Simulation summary

Crystal & Space group & Case & Method & Remark & Result \\
\hline
spinel MgCr$_{2}$S$_{4}$ & - & - & r²SCAN+rVV10 & - & density 3.26 g/cm^3; energy above the convex hull of competing phases -11 meV/atom; cohesive energy (E$_{coh}$) 4.34 eV/atom \\
ZrNiAuAl & No. 164 & - & r²SCAN+rVV10 & - & calculated energy gap 0.00 eV \\
ordered Ba$_{0.75}$Sr$_{0.25}$I$_{2}$ & No. 139 & - & r²SCAN+rVV10 & - & per-atom electron population of the occupied Ba(5p) states 6.0; occupied Ba 5p band centre relative to the VBM -12.43 eV; per-atom electron population of the occupied I(5p) states 5.7; occupied I 5p band centre relative to the VBM -1.38 eV \\
CuPdSbS$_{3}$ & No. 19 & interstitial Sb, under the most favorable growth conditions for the defect & r²SCAN with HSE06 band edges & further charges may be stable & defect formation energy E^f for a mid-gap Fermi level 2.58 eV \\
VNi$_{4}$Ga$_{3}$ & No. 123 & - & r²SCAN with spin–orbit coupling & - & μ$_{orb}$ of V (spins ∥ c) -0.002 μ_B; vanadium orbital moment m$_{orb}$ for S ∥ a -0.003 μ_B \\
LiSr$_{3}$NbO$_{6}$ & No. 167 & - & DFT (r2SCAN) & - & strongest infrared line wavenumber 182 cm^-1; intensity of the strongest IR band 2206 km/mol; summed IR intensity ΣI_IR 10155 km/mol; highest polar LO phonon frequency 686 cm^-1 \\
FeV2O6 & C2/m & at 600 K & r²SCAN+U & - & force from third-order IFCs as % of that from second-order IFCs at classical thermal displacements 22; percentage of the inverse lifetime of heat-carrying phonons due to four-phonon collisions 16; wave-like tunneling share of κ$_{L}$ in percent 25 \\
Hf$_{2}$ZrPt$_{4}$Sb$_{4}$ & No. 121 & - & DFT (r2SCAN) & - & maximum longitudinal piezoelectric stress coefficient 0.05 C/m²; maximum longitudinal piezoelectric coefficient d$_{33}$* 0.4 pC/N; max. shear d coefficient 1.0 pC/N; magnitude of d$_{h}$ 0.0 pC/N; piezoelectric voltage constant g$_{33}$ maximized over crystal orientation 2.7 mV m/N; maximum k_t² 0.0 % \\
PrMg(110) (Pm$\bar{3}$m) on ZnS(110) (F$\bar{4}$3m) & - & - & r²SCAN+rVV10 & this method failed a lab check: work of separation & W$_{sep}$ 1.88 J m-2 \\
La2PtSn3 & Cm & - & DFT (r2SCAN) & - & imaginary part of the interband dielectric function at 0.5 eV 76; imaginary part of the interband dielectric function at 0.75 eV 52; imaginary part of the interband dielectric function at 1 eV 38; imaginary part of the interband dielectric function at 1.25 eV 30; imaginary part of the interband dielectric function at 1.5 eV 26; imaginary part of the interband dielectric function at 2 eV 23 \\
CaCeFeN$_{3}$ & No. 11 & - & DFT (r2SCAN) & - & net spin moment 0.00 μB per atom \\
Mg$_{5}$HgO$_{6}$ & No. 10 & - & DFT (LDA) & - & calculated minimum vertical band gap 1.618 eV \\